{"compound": "triclinic YBO3", "space_group": "P-1, no. 2", "method": "DFT (r2SCAN)", "electron DOS effective mass [m_e]": 4.7, "conduction band effective density of states Nc at 300 K [cm^-3]": 2.5e+20, "energy separation to the next conduction band [eV]": 0.18, "hole eff. mass [m_e]": 2.5, "valence-band density-of-states effective mass [m_e]": 3.3, "effective DOS Nv (T = 300 K) [cm^-3]": 1.5e+20}
{"compound": "trigonal Pb3Ga3Ge2SbO14", "space_group": "P321, no. 150", "method": "DFT (r2SCAN)", "electron DOS effective mass [m_e]": 0.53, "conduction band effective density of states Nc at 300 K [cm^-3]": 9.6e+18, "energy separation to the next conduction band [eV]": 1.75, "hole eff. mass [m_e]": 2.2, "valence-band density-of-states effective mass [m_e]": 3.0, "effective DOS Nv (T = 300 K) [cm^-3]": 1.3e+20}
{"compound": "C4H10CaN2O10", "space_group": "C2/c", "method": "r²SCAN+rVV10", "electron DOS effective mass [m_e]": 6.7, "conduction band effective density of states Nc at 300 K [cm^-3]": 4.4e+20, "energy separation to the next conduction band [eV]": 0.01, "hole eff. mass [m_e]": 13, "valence-band density-of-states effective mass [m_e]": 12, "effective DOS Nv (T = 300 K) [cm^-3]": 1.1e+21}
{"compound": "trigonal PtS2O6F2", "space_group": "P-3, no. 147", "method": "r²SCAN+rVV10", "electron DOS effective mass [m_e]": 23, "conduction band effective density of states Nc at 300 K [cm^-3]": 2.8e+21, "gap to the next-higher conduction band in the same spin channel [eV]": 0.00, "energy offset to the CBM of the other spin channel [eV]": 1.42, "hole eff. mass [m_e]": 4.0, "valence-band density-of-states effective mass [m_e]": 6.8}
{"compound": "tetragonal Ta4Co5Sb5", "space_group": "I-4, no. 82", "method": "DFT (r2SCAN)", "electron DOS effective mass [m_e]": 4.1, "conduction band effective density of states Nc at 300 K [cm^-3]": 2.1e+20, "energy separation to the next conduction band [eV]": 0.02, "hole eff. mass [m_e]": 2.4, "valence-band density-of-states effective mass [m_e]": 7.1, "effective DOS Nv (T = 300 K) [cm^-3]": 4.8e+20}
{"compound": "triclinic AuTa2F12", "space_group": "P-1, no. 2", "method": "r²SCAN+rVV10", "electron DOS effective mass [m_e]": 19, "conduction band effective density of states Nc at 300 K [cm^-3]": 2.1e+21, "gap to the next-higher conduction band in the same spin channel [eV]": 2.87, "energy offset to the CBM of the other spin channel [eV]": 2.73, "valence-band density-of-states effective mass [m_e]": 15, "effective DOS Nv (T = 300 K) [cm^-3]": 1.5e+21}
{"compound": "tetragonal Rb2TlZnCl5", "space_group": "I4/mcm, no. 140", "method": "r²SCAN+rVV10", "electron DOS effective mass [m_e]": 0.59, "conduction band effective density of states Nc at 300 K [cm^-3]": 1.1e+19, "energy separation to the next conduction band [eV]": 0.60, "hole eff. mass [m_e]": 1.4, "valence-band density-of-states effective mass [m_e]": 4.4, "effective DOS Nv (T = 300 K) [cm^-3]": 2.3e+20}
{"compound": "rhombohedral MgZrO3", "space_group": "R3c, no. 161", "method": "DFT (r2SCAN)", "electron DOS effective mass [m_e]": 9.4, "conduction band effective density of states Nc at 300 K [cm^-3]": 7.3e+20, "energy separation to the next conduction band [eV]": 0.00, "hole eff. mass [m_e]": 5.3, "valence-band density-of-states effective mass [m_e]": 21, "effective DOS Nv (T = 300 K) [cm^-3]": 2.4e+21}
{"compound": "orthorhombic PuCl4", "space_group": "Cmmm, no. 65", "method": "r²SCAN+rVV10", "electron DOS effective mass [m_e]": 3.9, "conduction band effective density of states Nc at 300 K [cm^-3]": 2e+20, "gap to the next-higher conduction band in the same spin channel [eV]": 0.01, "energy offset to the CBM of the other spin channel [eV]": 1.26, "hole eff. mass [m_e]": 3.9, "valence-band density-of-states effective mass [m_e]": 3.3}
{"compound": "monoclinic K4Ba3PaO8", "space_group": "C2/m, no. 12", "method": "DFT (r2SCAN)", "electron DOS effective mass [m_e]": 2.5, "conduction band effective density of states Nc at 300 K [cm^-3]": 9.9e+19, "gap to the next-higher conduction band in the same spin channel [eV]": 3.21, "energy offset to the CBM of the other spin channel [eV]": 3.13, "hole eff. mass [m_e]": 2.6, "valence-band density-of-states effective mass [m_e]": 3.4}
{"compound": "rhombohedral Na3PO3Se", "space_group": "R3c, no. 161", "method": "DFT (r2SCAN)", "electron DOS effective mass [m_e]": 0.39, "conduction band effective density of states Nc at 300 K [cm^-3]": 6e+18, "energy separation to the next conduction band [eV]": 1.62, "hole eff. mass [m_e]": 5.2, "valence-band density-of-states effective mass [m_e]": 15, "effective DOS Nv (T = 300 K) [cm^-3]": 1.5e+21}
{"compound": "alpha-Zr2O(PO4)2", "method": "DFT (r2SCAN)", "electron DOS effective mass [m_e]": 4.0, "conduction band effective density of states Nc at 300 K [cm^-3]": 2e+20, "energy separation to the next conduction band [eV]": 0.11, "hole eff. mass [m_e]": 4.3, "valence-band density-of-states effective mass [m_e]": 6.7, "effective DOS Nv (T = 300 K) [cm^-3]": 4.3e+20}
{"compound": "triclinic C15H12N4O2", "space_group": "P-1, no. 2", "method": "r²SCAN+rVV10", "electron DOS effective mass [m_e]": 8.6, "conduction band effective density of states Nc at 300 K [cm^-3]": 6.4e+20, "energy separation to the next conduction band [eV]": 0.07, "hole eff. mass [m_e]": 14, "valence-band density-of-states effective mass [m_e]": 10, "effective DOS Nv (T = 300 K) [cm^-3]": 8.5e+20}
{"compound": "monoclinic Cr2Pu5S12", "space_group": "C2/m, no. 12", "method": "DFT (r2SCAN)", "electron DOS effective mass [m_e]": 12, "conduction band effective density of states Nc at 300 K [cm^-3]": 1e+21, "gap to the next-higher conduction band in the same spin channel [eV]": 0.00, "energy offset to the CBM of the other spin channel [eV]": 1.31, "hole eff. mass [m_e]": 15, "valence-band density-of-states effective mass [m_e]": 8.1}
{"compound": "Ag2SiSe3", "space_group": "Cmc21", "method": "r²SCAN+rVV10", "electron DOS effective mass [m_e]": 0.16, "conduction band effective density of states Nc at 300 K [cm^-3]": 1.6e+18, "energy separation to the next conduction band [eV]": 1.02, "hole eff. mass [m_e]": 0.83, "valence-band density-of-states effective mass [m_e]": 1.4, "effective DOS Nv (T = 300 K) [cm^-3]": 4.2e+19}
{"compound": "ZrNiGe half-Heusler", "method": "DFT (r2SCAN)", "electron DOS effective mass [m_e]": 2.1, "conduction band effective density of states Nc at 300 K [cm^-3]": 7.7e+19, "energy separation to the next conduction band [eV]": 1.54, "hole eff. mass [m_e]": 0.85, "valence-band density-of-states effective mass [m_e]": 3.1, "effective DOS Nv (T = 300 K) [cm^-3]": 1.4e+20}
{"compound": "monoclinic Fr4RbP4", "space_group": "Cm, no. 8", "method": "r²SCAN+rVV10", "electron DOS effective mass [m_e]": 1.3, "conduction band effective density of states Nc at 300 K [cm^-3]": 3.5e+19, "gap to the next-higher conduction band in the same spin channel [eV]": 0.48, "hole eff. mass [m_e]": 1.6, "valence-band density-of-states effective mass [m_e]": 3.5, "effective DOS Nv (T = 300 K) [cm^-3]": 1.6e+20}
{"compound": "monoclinic Na2Ag2ThS4", "space_group": "C2/m, no. 12", "method": "DFT (r2SCAN)", "electron DOS effective mass [m_e]": 0.38, "conduction band effective density of states Nc at 300 K [cm^-3]": 5.8e+18, "energy separation to the next conduction band [eV]": 0.23, "hole eff. mass [m_e]": 1.2, "valence-band density-of-states effective mass [m_e]": 2.0, "effective DOS Nv (T = 300 K) [cm^-3]": 7.2e+19}
{"compound": "KRhAs2O7", "space_group": "P-1", "method": "DFT (r2SCAN)", "electron DOS effective mass [m_e]": 3.1, "conduction band effective density of states Nc at 300 K [cm^-3]": 1.4e+20, "energy separation to the next conduction band [eV]": 0.19, "hole eff. mass [m_e]": 5.4, "valence-band density-of-states effective mass [m_e]": 5.4, "effective DOS Nv (T = 300 K) [cm^-3]": 3.2e+20}
{"compound": "CaFeOSe", "space_group": "Pnma", "method": "DFT (r2SCAN)", "electron DOS effective mass [m_e]": 5.2, "conduction band effective density of states Nc at 300 K [cm^-3]": 3e+20, "gap to the next-higher conduction band in the same spin channel [eV]": 0.00, "hole eff. mass [m_e]": 35, "valence-band density-of-states effective mass [m_e]": 28, "effective DOS Nv (T = 300 K) [cm^-3]": 3.7e+21}
{"compound": "FeC2O4·2H2O", "space_group": "C2/c", "method": "r²SCAN+U+rVV10", "electron DOS effective mass [m_e]": 3.5, "conduction band effective density of states Nc at 300 K [cm^-3]": 1.6e+20, "gap to the next-higher conduction band in the same spin channel [eV]": 0.06, "valence-band density-of-states effective mass [m_e]": 26, "effective DOS Nv (T = 300 K) [cm^-3]": 3.3e+21, "splitting between the top valence band and the next same-spin band [eV]": 0.00}
{"compound": "orthorhombic SrHfO3", "space_group": "Cmcm, no. 63", "method": "DFT (r2SCAN)", "electron DOS effective mass [m_e]": 0.77, "conduction band effective density of states Nc at 300 K [cm^-3]": 1.7e+19, "energy separation to the next conduction band [eV]": 0.11, "hole eff. mass [m_e]": 2.5, "valence-band density-of-states effective mass [m_e]": 4.8, "effective DOS Nv (T = 300 K) [cm^-3]": 2.6e+20}
{"compound": "monoclinic RbYMnWO6", "space_group": "P2_1, no. 4", "method": "r²SCAN+U", "electron DOS effective mass [m_e]": 6.8, "conduction band effective density of states Nc at 300 K [cm^-3]": 4.4e+20, "gap to the next-higher conduction band in the same spin channel [eV]": 0.00, "hole eff. mass [m_e]": 5.3, "valence-band density-of-states effective mass [m_e]": 11, "effective DOS Nv (T = 300 K) [cm^-3]": 9.6e+20}
{"compound": "ZnH2P2O7", "space_group": "C2/c", "method": "DFT (r2SCAN)", "electron DOS effective mass [m_e]": 0.47, "conduction band effective density of states Nc at 300 K [cm^-3]": 8e+18, "energy separation to the next conduction band [eV]": 1.92, "hole eff. mass [m_e]": 6.8, "valence-band density-of-states effective mass [m_e]": 12, "effective DOS Nv (T = 300 K) [cm^-3]": 1e+21}
{"compound": "monoclinic Ra2HgO2I2", "space_group": "C2/m, no. 12", "method": "r²SCAN+rVV10", "electron DOS effective mass [m_e]": 0.39, "conduction band effective density of states Nc at 300 K [cm^-3]": 6.2e+18, "energy separation to the next conduction band [eV]": 1.46, "hole eff. mass [m_e]": 2.5, "valence-band density-of-states effective mass [m_e]": 4.4, "effective DOS Nv (T = 300 K) [cm^-3]": 2.3e+20}
{"compound": "monoclinic Pb3O(OH)2I2", "space_group": "C2/m, no. 12", "method": "DFT (r2SCAN)", "electron DOS effective mass [m_e]": 0.49, "conduction band effective density of states Nc at 300 K [cm^-3]": 8.7e+18, "energy separation to the next conduction band [eV]": 0.49, "hole eff. mass [m_e]": 1.9, "valence-band density-of-states effective mass [m_e]": 4.8, "effective DOS Nv (T = 300 K) [cm^-3]": 2.6e+20}
{"compound": "Cs3AmSb2O6", "space_group": "P-3m1", "method": "DFT (r2SCAN)", "electron DOS effective mass [m_e]": 2.3, "conduction band effective density of states Nc at 300 K [cm^-3]": 8.8e+19, "gap to the next-higher conduction band in the same spin channel [eV]": 1.20, "energy offset to the CBM of the other spin channel [eV]": 1.28, "hole eff. mass [m_e]": 12, "valence-band density-of-states effective mass [m_e]": 10}
{"compound": "orthorhombic TlPO2F2", "space_group": "Cmcm, no. 63", "method": "r²SCAN+rVV10", "electron DOS effective mass [m_e]": 1.0, "conduction band effective density of states Nc at 300 K [cm^-3]": 2.5e+19, "energy separation to the next conduction band [eV]": 1.29, "hole eff. mass [m_e]": 2.3, "valence-band density-of-states effective mass [m_e]": 8.6, "effective DOS Nv (T = 300 K) [cm^-3]": 6.3e+20}
{"compound": "NaGdF4", "space_group": "I41/amd", "method": "DFT (r2SCAN)", "electron DOS effective mass [m_e]": 36, "conduction band effective density of states Nc at 300 K [cm^-3]": 5.4e+21, "gap to the next-higher conduction band in the same spin channel [eV]": 0.00, "energy offset to the CBM of the other spin channel [eV]": 1.17, "hole eff. mass [m_e]": 3.9, "valence-band density-of-states effective mass [m_e]": 2.2}
{"compound": "triclinic C20H40Cl2CoN8O6", "space_group": "P-1, no. 2", "method": "r²SCAN+rVV10", "electron DOS effective mass [m_e]": 9.8, "conduction band effective density of states Nc at 300 K [cm^-3]": 7.6e+20, "gap to the next-higher conduction band in the same spin channel [eV]": 1.44, "energy offset to the CBM of the other spin channel [eV]": 1.77, "valence-band density-of-states effective mass [m_e]": 12, "effective DOS Nv (T = 300 K) [cm^-3]": 9.9e+20}
{"compound": "tetragonal NaBiWO4(SeO4)", "space_group": "I-4, no. 82", "method": "DFT (r2SCAN)", "electron DOS effective mass [m_e]": 6.5, "conduction band effective density of states Nc at 300 K [cm^-3]": 4.1e+20, "energy separation to the next conduction band [eV]": 0.50, "hole eff. mass [m_e]": 1.9, "valence-band density-of-states effective mass [m_e]": 4.5, "effective DOS Nv (T = 300 K) [cm^-3]": 2.4e+20}
{"compound": "orthorhombic CuGaZrSe3", "space_group": "Cmcm, no. 63", "method": "DFT (r2SCAN)", "electron DOS effective mass [m_e]": 3.5, "conduction band effective density of states Nc at 300 K [cm^-3]": 1.6e+20, "energy separation to the next conduction band [eV]": 0.00, "hole eff. mass [m_e]": 0.50, "valence-band density-of-states effective mass [m_e]": 0.74, "effective DOS Nv (T = 300 K) [cm^-3]": 1.6e+19}